Computed values

SbSeCl [P3m1] was studied in r²SCAN+D4, where its unit-cell volume (3 atoms) equals 85.05 Å³.

Ti3As4 [I-43d] was studied in HSE06, where its unit-cell volume equals 463.9 Å³ and its number of atoms in the cell equals 28.

WGeSiO6 [P2] was studied in MACE-MPA-0 (machine-learned potential), where its unit-cell volume equals 157.3 Å³, its number of formula units Z equals 1 and its volume per atom equals 17.47 Å³.

Within rev-vdW-DF2, Zr2Ni2Sn [Cmmm] is found to have a unit-cell volume (Z = 2) of 175.1 Å³ and a volume per atom of 17.51 Å³.

Zr3Ti2Pt [Cmmm] was studied in r2SCAN, where its unit-cell volume (Z = 2) equals 233.6 Å³ and its volume per atom equals 19.47 Å³.

Sc2Te [P4/nmm] was studied in r2SCAN (remark: doubtful: it relaxed to a cell whose proportions differ from the given one's by over 8%), where its unit-cell volume equals 160.4 Å³ and its number of formula units Z equals 2.

Rb2TlInF6 [Fm-3m] was studied in HSE06, where its unit-cell volume (40 atoms) equals 841.2 Å³.

Within PBEsol, Na2La2Sn3O10 [I4/mmm] is found to have a unit-cell volume (Z = 2) of 475.0 Å³.

Within LDA, V2Rh2In [I4/mmm] is found to have a unit-cell volume of 141.3 Å³, a number of atoms in the cell of 10 and a volume per atom of 14.13 Å³.

Within MACE-MPA-0 (machine-learned potential), La2NiPdZn [Cm] is found to have a unit-cell volume (10 atoms) of 220.9 Å³.

Within PET-OMat-S (machine-learned potential), TiTaCo2Al4 [Pmm2] is found to have a unit-cell volume of 114.7 Å³ and a number of atoms in the cell of 8.

Within SevenNet-0+D3(BJ) (machine-learned potential), HgBr [I4/mmm] is found to have a unit-cell volume (8 atoms) of 244.4 Å³ and a volume per atom of 30.55 Å³.

Within SevenNet-0 (machine-learned potential), hexagonal WSi2 [P6222] is found to have a unit-cell volume (Z = 3) of 123.0 Å³ and a volume per atom of 13.66 Å³.

Within MACE-MPA-0 (machine-learned potential), HfTiN2 [C2/m] is found to have a unit-cell volume of 172.0 Å³ and a number of formula units Z of 4.

Within r²SCAN+rVV10, C4H6HgN8 [I41/a] is found to have a unit-cell volume of 1625 Å³, a number of atoms in the cell of 152 and a volume per atom of 10.69 Å³.

Mg3S2Se [Immm] was studied in MACE-MPA-0 (machine-learned potential), where its unit-cell volume (Z = 2) equals 224.9 Å³.

Heusler Ru2HfSn [Fm-3m] was studied in r²SCANh, where its unit-cell volume (Z = 4) equals 260.5 Å³.

Within PBEsol, Cs2Mg2KTlTe4 [Cm] is found to have a unit-cell volume of 810.2 Å³, a number of formula units Z of 2 and a volume per atom of 40.51 Å³.

Cs2KRuH6 [Fm-3m] was studied in MACE-MPA-0 (machine-learned potential), where its unit-cell volume (40 atoms) equals 679.9 Å³.

CsNaZnS2 [C2/c] was studied in optPBE-vdW, where its unit-cell volume equals 541.1 Å³ and its number of formula units Z equals 4.

Within HSE06, HfGeO4 [I41/a] is found to have a unit-cell volume of 247.4 Å³ and a number of formula units Z of 4.

Within LDA, SrSnF6 [R-3m] is found to have a unit-cell volume (hexagonal axes, 24 atoms) of 308.5 Å³.

Within r2SCAN, antiperovskite Sr3PbO [Pm-3m] is found to have a unit-cell volume (5 atoms) of 138.4 Å³.

Within r²SCAN+U+rVV10, Cu2PuBr6 [P21/c] is found to have a unit-cell volume (Z = 2) of 505.6 Å³.

Mn2NbB4 [Immm] was studied in PET-OMat-S (machine-learned potential), where its unit-cell volume equals 124.0 Å³ and its number of atoms in the cell equals 14.

SnGeTe2 [Cm] was studied in PBE, where its unit-cell volume equals 244.9 Å³ and its number of formula units Z equals 2.

Within MACE-MPA-0 (machine-learned potential), Sr4PtAu3As4 [P63/mmc] is found to have a unit-cell volume of 598.8 Å³, a number of atoms in the cell of 24 and a volume per atom of 24.95 Å³.

cubic perovskite SrSnO3 was studied in PBEsol, where its unit-cell volume equals 66.69 Å³ and its number of atoms in the cell equals 5.

Within r2SCAN, YPtGa4 [P-1] is found to have a unit-cell volume (Z = 2) of 219.2 Å³.

YbZn2P2 [P-3m1] was studied in r2SCAN, where its unit-cell volume (Z = 1) equals 92.15 Å³.

Ti17O32 [I-4m2] was studied in r2SCAN, where its unit-cell volume (98 atoms) equals 1120 Å³.

Within r2SCAN, Li4BaPd2 [I4/mmm] is found to have a unit-cell volume of 262.1 Å³ and a number of atoms in the cell of 14.